r2SCAN run on KSeO2Br (#11) finished: unit-cell volume (10 atoms) = 242.5 Å³
PBE run on BiLaNaI (#123) finished: unit-cell volume (Z = 1) = 145.0 Å³, volume per atom = 36.24 Å³
OFR2 run on SnNiIn (#216) finished: unit-cell volume = 231.2 Å³, number of formula units Z = 4, volume per atom = 19.27 Å³
r2SCAN run on La2Ga3 (Cmce) finished: unit-cell volume = 489.8 Å³, number of atoms in the cell = 20
MACE-MPA-0 (machine-learned potential) run on Al2Co3W3 (#155) finished: unit-cell volume (hexagonal axes, Z = 3) = 323.0 Å³
MACE-MPA-0 (machine-learned potential) run on NiCo2Ru (#123) finished: unit-cell volume = 47.07 Å³, number of formula units Z = 1
PBE run on Ti3SrBa2O9 (#156) finished: unit-cell volume (15 atoms) = 196.8 Å³
optB86b-vdW run on Ti3NbC2N2 (P4mm) finished: unit-cell volume = 81.27 Å³, number of formula units Z = 1, volume per atom = 10.16 Å³